1. NiCa4O3 (space group P4mm): LDA unit-cell volume 230.2 Å³, number of formula units Z 2
2. InN (space group F-43m): r²SCAN+D3(BJ) unit-cell volume (Z = 4) 123.6 Å³
3. Cd3Cu2P10 (space group R3m): r²SCAN+rVV10 unit-cell volume (hexagonal axes) 858.1 Å³, number of formula units Z 3
4. Ga3InN4 (space group Cm): r²SCAN unit-cell volume 198.0 Å³, number of atoms in the cell 16
5. SnRuSr2O6 (space group I4/m): PBEsol unit-cell volume 253.4 Å³, number of atoms in the cell 20
6. MgZn2O3 (space group Cm): rigid-ion Morse (force field) unit-cell volume (24 atoms) 283.3 Å³
7. ZrTi4Te10 (space group P-3m1): rVV10 unit-cell volume 428.7 Å³, number of atoms in the cell 15
8. WSSe (space group P-3m1): PBE+D3(BJ) unit-cell volume (Z = 2) 111.4 Å³, volume per atom 18.57 Å³
9. RuBiO5 (space group P-1): r²SCAN+rVV10 unit-cell volume 372.1 Å³, number of formula units Z 4, volume per atom 13.29 Å³
10. ReWO6 (space group P4/mmm): SevenNet-0 (machine-learned potential) unit-cell volume (Z = 1) 112.0 Å³
11. Al5Nb (space group R-3c): PBE unit-cell volume (hexagonal axes, Z = 6) 591.2 Å³
12. Hg3Cd3SeTe5 (space group P3m1): PBEsol unit-cell volume (12 atoms) 401.3 Å³
13. BaZnSn (space group Cmcm): HSE06 unit-cell volume (Z = 4) 383.6 Å³
14. LuNa3F6 (space group P-31c): r²SCAN unit-cell volume (Z = 2) 276.8 Å³, volume per atom 13.84 Å³
15. Al2Ge4O11 (space group P-1): SevenNet-l3i5+D3(BJ) (machine-learned potential) unit-cell volume 236.9 Å³, number of formula units Z 1
16. Zn2AuMn (space group Fm-3m): r²SCAN unit-cell volume (Z = 4) 238.2 Å³
17. K2Mn2O3 (space group P21/c): PBE unit-cell volume 232.3 Å³, number of formula units Z 2
18. AuInO2 (space group R-3m): SevenNet-0 (machine-learned potential) unit-cell volume (hexagonal axes) 184.9 Å³, number of atoms in the cell 12, volume per atom 15.41 Å³
19. C12H8BrF3N2O3 (space group P-1): r²SCAN+rVV10 unit-cell volume (58 atoms) 598.6 Å³
20. CrTi5 (space group Cmmm): MACE-MPA-0 (machine-learned potential) unit-cell volume (12 atoms) 191.8 Å³, volume per atom 15.98 Å³
21. TaZnO3F (space group P21): r²SCAN+rVV10 unit-cell volume 139.2 Å³, number of formula units Z 2
22. Cd3Tl2Te4 (space group P42/nnm): PBEsol unit-cell volume 575.6 Å³, number of atoms in the cell 18
23. PbSn2Pt3 (space group R32): LDA unit-cell volume (hexagonal axes) 737.0 Å³, number of atoms in the cell 36, volume per atom 20.47 Å³
24. Pt4Si3Ge (space group R3m): PBEsol unit-cell volume (hexagonal axes, 24 atoms) 360.2 Å³